Simulation summary

r2SCAN predicts that Ba₂In₂O₅ (space group Ima2, no. 46) has an elastic tensor component C11 of 156 GPa, an elastic tensor component C12 of 91.4 GPa, an elastic tensor component C13 of 77.7 GPa, an elastic tensor component C22 of 154 GPa, an elastic tensor component C23 of 59.7 GPa and an elastic tensor component C33 of 164 GPa.
r2SCAN predicts that Sc₆N₅ (space group C2/m, no. 12) has an elastic tensor component C44 of 129 GPa, an elastic tensor component C55 of 132 GPa, an elastic tensor component C66 of 138 GPa, an elastic tensor component C15 of 11.3 GPa, an elastic tensor component C25 of -5.8 GPa and an elastic tensor component C35 of 1.5 GPa.
r2SCAN predicts that Ba₅Ti₂N₆ (space group P1̄, no. 2) has an elastic tensor component C24 of -8.4 GPa, an elastic tensor component C25 of -4.5 GPa, an elastic tensor component C26 of -2.7 GPa, an elastic tensor component C34 of 1.0 GPa, an elastic tensor component C35 of 0.0 GPa and an elastic tensor component C36 of 1.9 GPa.
r2SCAN+U gives La₂BiNiO₆ (space group P2₁/c, no. 14) an elastic tensor component C44 of 65.0 GPa, an elastic tensor component C55 of 47.4 GPa, an elastic tensor component C66 of 55.2 GPa, an elastic tensor component C15 of 0.2 GPa, an elastic tensor component C25 of 7.3 GPa and an elastic tensor component C35 of -8.4 GPa.
r2SCAN+rVV10 gives Y₆Te₃SeS₂ (space group C2/m, no. 12) an elastic tensor component C44 of 60.8 GPa, an elastic tensor component C55 of 60.9 GPa, an elastic tensor component C66 of 38.2 GPa, an elastic tensor component C15 of -27.4 GPa, an elastic tensor component C25 of 27.4 GPa and an elastic tensor component C35 of 0.2 GPa.
r2SCAN gives Zn2TeS (space group Cm) an elastic tensor component C44 of 36.0 GPa, an elastic tensor component C55 of 31.2 GPa, an elastic tensor component C66 of 23.1 GPa, an elastic tensor component C15 of 2.9 GPa, an elastic tensor component C25 of 8.2 GPa and an elastic tensor component C35 of -12.8 GPa.
r2SCAN gives MgCu₅ (space group C2/m, no. 12) an elastic tensor component C46 of -0.8 GPa.
r2SCAN predicts that Zr₄Rh₅Ir (space group C2/m, no. 12) has an elastic tensor component C11 of 283 GPa, an elastic tensor component C12 of 151 GPa, an elastic tensor component C13 of 140 GPa, an elastic tensor component C22 of 274 GPa, an elastic tensor component C23 of 176 GPa and an elastic tensor component C33 of 296 GPa.
r2SCAN predicts that ScTaIr2Sb2 (space group Pmn21) has an elastic tensor component C44 of 81.0 GPa, an elastic tensor component C55 of 79.2 GPa and an elastic tensor component C66 of 66.3 GPa.
r2SCAN gives LaHfSbO₆ (space group P312, no. 149) an elastic tensor component C11 of 263 GPa, an elastic tensor component C12 of 130 GPa, an elastic tensor component C13 of 95.0 GPa, an elastic tensor component C33 of 154 GPa, an elastic tensor component C44 of 57.6 GPa and an elastic tensor component C15 of 19.7 GPa.
r2SCAN gives Hf₂FeGe₂ (space group C2/m, no. 12) an elastic tensor component C44 of 87.1 GPa, an elastic tensor component C55 of 77.7 GPa, an elastic tensor component C66 of 99.9 GPa, an elastic tensor component C15 of -7.9 GPa, an elastic tensor component C25 of 8.9 GPa and an elastic tensor component C35 of 6.9 GPa.
r2SCAN predicts that Hf₄CuGe₄ (space group C2/m, no. 12) has an elastic tensor component C11 of 296 GPa, an elastic tensor component C12 of 80.7 GPa, an elastic tensor component C13 of 78.1 GPa, an elastic tensor component C22 of 235 GPa, an elastic tensor component C23 of 109 GPa and an elastic tensor component C33 of 238 GPa.
r2SCAN gives K₂Li₃GaO₄ (space group P2₁/c, no. 14) an elastic tensor component C44 of 37.0 GPa, an elastic tensor component C55 of 38.4 GPa, an elastic tensor component C66 of 38.9 GPa, an elastic tensor component C15 of 0.0 GPa, an elastic tensor component C25 of 5.2 GPa and an elastic tensor component C35 of -11.6 GPa.
r2SCAN predicts that La₂Ti₃O₉ (space group P1̄, no. 2) has an elastic tensor component C24 of -11.0 GPa, an elastic tensor component C25 of 5.1 GPa, an elastic tensor component C26 of -13.6 GPa, an elastic tensor component C34 of -13.1 GPa, an elastic tensor component C35 of -1.5 GPa and an elastic tensor component C36 of -11.2 GPa.
r2SCAN gives PdSnS (space group Pca2₁, no. 29) an elastic tensor component C11 of 191 GPa, an elastic tensor component C12 of 63.3 GPa, an elastic tensor component C13 of 59.9 GPa, an elastic tensor component C22 of 196 GPa, an elastic tensor component C23 of 55.3 GPa and an elastic tensor component C33 of 195 GPa.
r2SCAN gives BaSrSiO₄ (space group P2₁2₁2₁, no. 19) an elastic tensor component C44 of 43.3 GPa, an elastic tensor component C55 of 48.2 GPa and an elastic tensor component C66 of 44.1 GPa.
r2SCAN gives YScZr₂N₄ (space group Imma, no. 74) an elastic tensor component C11 of 435 GPa, an elastic tensor component C12 of 129 GPa, an elastic tensor component C13 of 107 GPa, an elastic tensor component C22 of 441 GPa, an elastic tensor component C23 of 105 GPa and an elastic tensor component C33 of 465 GPa.
r2SCAN gives CaMg3Pd (space group Cmmm) an elastic tensor component C11 of 75.7 GPa, an elastic tensor component C12 of 23.1 GPa, an elastic tensor component C13 of 41.2 GPa, an elastic tensor component C22 of 64.0 GPa, an elastic tensor component C23 of 33.4 GPa and an elastic tensor component C33 of 69.8 GPa.
r2SCAN predicts that MgGa₅Al (space group P4/mmm, no. 123) has an elastic tensor component C11 of 107 GPa, an elastic tensor component C12 of 29.2 GPa, an elastic tensor component C13 of 47.8 GPa, an elastic tensor component C33 of 86.1 GPa, an elastic tensor component C44 of 10.6 GPa and an elastic tensor component C66 of 21.5 GPa.
r2SCAN gives KCdB₃O₆ (space group C2/c, no. 15) an elastic tensor component C44 of 6.4 GPa, an elastic tensor component C55 of 12.1 GPa, an elastic tensor component C66 of 18.0 GPa, an elastic tensor component C15 of 19.1 GPa, an elastic tensor component C25 of 4.4 GPa and an elastic tensor component C35 of -2.1 GPa.
r2SCAN gives La3NiAg (space group C2/m) an elastic tensor component C11 of 54.8 GPa, an elastic tensor component C12 of 27.3 GPa, an elastic tensor component C13 of 25.6 GPa, an elastic tensor component C22 of 58.4 GPa, an elastic tensor component C23 of 32.4 GPa and an elastic tensor component C33 of 59.1 GPa.
r2SCAN gives Ca₂InAlO₅ (space group Cmc2₁, no. 36) an elastic tensor component C11 of 252 GPa, an elastic tensor component C12 of 95.0 GPa, an elastic tensor component C13 of 31.3 GPa, an elastic tensor component C22 of 274 GPa, an elastic tensor component C23 of 110 GPa and an elastic tensor component C33 of 105 GPa.
r2SCAN gives GdLuO₃ (space group Pnma, no. 62) an elastic tensor component C44 of 70.2 GPa, an elastic tensor component C55 of 74.4 GPa and an elastic tensor component C66 of 82.6 GPa.
r2SCAN predicts that SrMoNiP₂ (space group I4̄m2, no. 119) has an elastic tensor component C11 of 189 GPa, an elastic tensor component C12 of 68.0 GPa, an elastic tensor component C13 of 51.6 GPa, an elastic tensor component C33 of 104 GPa, an elastic tensor component C44 of 26.0 GPa and an elastic tensor component C66 of 80.2 GPa.